Simulation summary

Formula; Symmetry; Method; Remark; Result
Y₂PdSn; Amm2; DFT-r2SCAN; -; "ε_2 at 0.5 eV excluding the intraband (Drude) term 31; ε_2 at 0.75 eV excluding the intraband (Drude) term 33; ε_2 at 1 eV excluding the intraband (Drude) term 28; ε_2 at 1.25 eV excluding the intraband (Drude) term 28; ε_2 at 1.5 eV excluding the intraband (Drude) term 18; ε_2 at 2 eV excluding the intraband (Drude) term 17"
La₂BiN; P4/nmm; r2SCAN + SOC; The undoped crystal's own electrons and holes change the coefficient by 10 μV/K or more up to 10²⁰ per cm³ at 300 K, up to 10²⁰ at 600 K and up to 10²¹ at 900 K, and the second set's often at heavier doping and lower temperature too. Those values, of which some even have their sign reversed, hang on the overlap, and on giving electrons and holes the same relaxation time. r2SCAN can close a real gap; "intrinsic Seebeck coefficient at 600 K with DOS scattering -11 μV/K; intrinsic Seebeck coefficient at 900 K with DOS scattering -23 μV/K"